Calculated properties

GGA-PBEsol run on RbNaTeCl6 [P312], on the lattice of RbNaTeBr6 finished: lowest ω_opt(Γ) (< 0 if imaginary) = 24.01 cm^-1, one-third of the trace of the high-frequency dielectric tensor = 2.606, polarization-averaged long-wavelength refractive index = 1.614, extraordinary minus ordinary refractive index = -0.076
r²SCAN run on KPdRhF6 [Imma] finished: K 3p orbital occupancy per atom = 6.0, mean energy of the filled potassium 3p states measured from the valence band edge = -12.73 eV, Pd 4d orbital occupancy per atom = 8.3, mean energy of the filled palladium 4d states measured from the valence band edge = -1.98 eV, Rh 4d orbital occupancy per atom = 7.1, mean energy of the filled rhodium 4d states measured from the valence band edge = -2.19 eV
r2SCAN+U run on Chinese blue (BaCuSi4O10) finished: incompressibility = 93 GPa
r²SCAN run on Y2TaB6 [P6/mmm] finished: Vzz(Y) = -0.15 ×10²¹ V/m², Y quadrupolar asymmetry parameter ηQ = 0.00, Vzz(Ta) = 15.3 ×10²¹ V/m², Ta quadrupolar asymmetry parameter ηQ = 0.00, modulus of the tantalum nuclear quadrupole coupling e²Qq/h = 1170 MHz, highest pure quadrupole resonance frequency of tantalum = 251 MHz
r2SCAN+rVV10 run on Gd2SnI2 [P-3m1], 119Sn nuclear gamma resonance (NGR) spectrum finished: tin isomer shift referenced to SnO2 or CaSnO3 = 1.88 mm/s, electric quadrupole splitting at the tin nucleus = 0.07 mm/s, Vzz(Sn) = -0.84 ×10²¹ V/m², Sn quadrupolar asymmetry parameter ηQ = 0.00
r2SCAN+rVV10 run on In4Se3(010) [Pnnm]/AlGaAs2(001) [P-4m2] [zincblende (100)] junction finished: work of interfacial separation = 0.370 J m-2, shortest film–substrate distance = 2.69 Å, interface dipole = -0.366 eV
HSE06 + spin-orbit coupling run on Ge1−xSnx (x = 0.0625)/Hg0.125Mg0.875S0.75Se0.125Te0.125 heterostructure, strained to In0.3125Ga0.6875As (110) finished: valence band lineup (Ge0.9375Sn0.0625 measured from Hg0.125Mg0.875S0.75Se0.125Te0.125) = 2.10 eV, computed energy gap of Ge0.9375Sn0.0625 = 0.181 eV, computed energy gap of Hg0.125Mg0.875S0.75Se0.125Te0.125 = 2.60 eV
r2SCAN+U run on ZnV3O(PO4)3 [P21] finished: distance to the convex hull = 68 meV atom⁻¹, density = 3.58 g/cm³